First-principles data

* Ta₂Ni₉Sn in No. 123: r2SCAN bulk modulus 213 GPa
* Cu2TiS3 in C2/m: r2SCAN bulk modulus 66 GPa
* Mg₄AlSn in No. 123: r2SCAN bulk modulus 43 GPa
* BaLaON in Pmc21: r2SCAN bulk modulus 57 GPa